[r²SCAN+U] Mg2FeV3O11 in P-1: elastic constant C44 = 39.8 GPa, elastic constant C55 = 34.2 GPa, elastic constant C66 = 44.5 GPa, elastic constant C14 = -6.7 GPa, elastic constant C15 = 7.0 GPa, elastic constant C16 = -6.4 GPa
[r²SCAN+rVV10] (0001) Sb₁₆Te₃ surface in R-3m, rhombohedral, outermost layer Sb, subsurface Sb, Sb, Sb, Sb, Sb, Sb, Sb, Sb, Sb, Sb, Sb and Sb and, on the other side, outermost layer Te, subsurface Sb: average surface energy = 0.22 J m⁻², directionally averaged mean tensile surface stress f = 0.8 N/m
[PBEsol] Fe₁₁Si₅ in Pm-3m, cubic: density of electronic states g(E) within roughly 0.4 eV on either side of the Fermi level = 0.784 states/eV per atom, spin polarization around the Fermi energy = 38.34 %, max. atomic spin moment ms = 2.529 μ_B
[r2SCAN] (001) MoFe₃Al₆Si₂ surface in C222, orthorhombic: surface energy = 1.98 J m⁻²
[r²SCAN+rVV10] Rb₂LiPa₂Se₆ in C2/m, monoclinic: magnetization M = 0.09 Bohr magnetons per atom
[r2SCAN] Y6As2PS3 in C2/m: elastic constant C11 = 199 GPa, elastic constant C12 = 31.8 GPa, elastic constant C13 = 33.9 GPa, elastic constant C22 = 167 GPa, elastic constant C23 = 73.1 GPa, elastic constant C33 = 160 GPa
[r²SCAN + SOC] RbFe₂S₃ in Cmcm, orthorhombic: magnetocrystalline anisotropy K = 0.098 MJ/m³, E_MAE = 0.044 meV per magnetic atom
[HSE06] ordered Sn₀.₅Si₀.₅O₂ in I-4, tetragonal, at a pressure of 2.5 GPa: theoretical minimum direct band gap = 5.618 eV
[HSE06] Ag2BeSnTe4 in I-42m: theoretical Eg (direct) = 0.37 eV, theoretical band gap including spin-orbit coupling = 0.12 eV, ρ_calc = 5.85 g/cm3, energy above the convex hull of competing phases = 34 meV atom⁻¹
[HSE06] MgZrPdZn in F-43m, cubic: volume = 17.4 A^3/atom
[r2SCAN] CeTeO₅ in C2/c, monoclinic: electron effective mass mn* (density of states) = 18 m_e, 300 K effective density of conduction-band states NC = 1.9e+21 cm^-3, energy offset of the second conduction band from the first = 0.00 eV, hole effective mass mp* = 2.1 m_e, valence band DOS mass = 2.2 m_e, NV (300 K) = 8.3e+19 cm^-3
[PBEsol] NaAcPb₂S₄ in Cccm, orthorhombic: volume = 26.0 A^3/atom
[r2SCAN] Y₂Fe₂Ga₂C in C2/m, monoclinic: Fermi-level DOS projected onto Y 4d orbitals (per eV per Y atom) = 0.59, Fermi-level DOS projected onto Fe 3d orbitals (per eV per Fe atom) = 0.75, Fermi-level DOS projected onto Ga 4s orbitals (per eV per Ga atom) = 0.026, Fermi-level DOS projected onto Ga 4p orbitals (per eV per Ga atom) = 0.41, Fermi-level DOS projected onto C 2p orbitals (per eV per C atom) = 0.18
[r2SCAN] Sc3IrCu2Al3 in P-62m (remark: metallic, and in good metals electrons carry most of the heat): ratio of bulk to shear moduli (K/G) = 2.70, longitudinal sound velocity = 5.39 km/s, transverse sound velocity = 2.68 km/s, Debye-averaged speed of sound = 3.01 km/s, TD = 349 K, minimum lattice thermal conductivity κ_min = 0.91 W m-1 K-1
[r2SCAN] (0001) hexagonal perovskite Ba₅Ta₄O₁₅ surface: surface ionisation energy = 4.97 eV
[r²SCAN+rVV10] KScSn₂Cl₈ in P-1, triclinic: distance to the convex hull = 32 meV atom⁻¹, E_coh per atom = 3.69 eV per atom, ρ_calc = 3.11 g/cm3, energy of formation including the spin-orbit interaction = -1.809 eV per atom
[r2SCAN] CoReN₂ in P-6m2, hexagonal (remark: the magnetic order is undecided): maximum magnetic moment on an individual atom = 1.85 μ_B, saturation magnetisation μ_0M_s = 0.54 T
[r2SCAN] tungsten-titanium-aluminum metallic glass (63 at.% W, 19 at.% Ti and 18 at.% Al) (remark: a learned potential made the glass; some cells are partly ordered; this method failed its lab check): sum of electronic and vibrational thermal conductivities at 300 K = 4.91 W m-1 K-1, thermal conductivity due to electrons at 300 K = 4.46 W m-1 K-1, phononic thermal conductivity kph at 300 K = 0.45 W m-1 K-1
[r2SCAN] RaOsO₃ in P6₃/mmc, hexagonal: magnetization M = 0.00 Bohr magnetons per atom
[r2SCAN] ScAu₂Zn in P4/mmm, tetragonal: electric field gradient Vzz at Sc = -0.49 ×10²¹ V/m², ηQ(Sc) = 0.00, magnitude of e²qQ/h at the Sc site = 2.59 MHz, frequency of the uppermost Sc NQR line = 0.554 MHz, electric field gradient Vzz at Zn = -0.58 ×10²¹ V/m², ηQ(Zn) = 0.00
[r2SCAN] Na4Al3Ge3O12Br in P-43n (remark: signs depend on the cell's orientation): Pockels tensor component r41 (electronic part) = -0.50 pm/V
[r²SCAN+rVV10] AgBO2 in C2/c: elastic constant C11 = 251 GPa, elastic constant C12 = 71.2 GPa, elastic constant C13 = 91.4 GPa, elastic constant C22 = 98.1 GPa, elastic constant C23 = 27.8 GPa, elastic constant C33 = 240 GPa
[r²SCAN+rVV10] C₁₆H₄F₁₀N₄ in P-1, triclinic: hole effective mass along [1−10] = 0.95 m_e
[r2SCAN] CaAg₁₀In₂ in Fmmm, orthorhombic: hyperbolic window width = 0.00 eV, interband ε2 averaged over 800–2500 nm = 54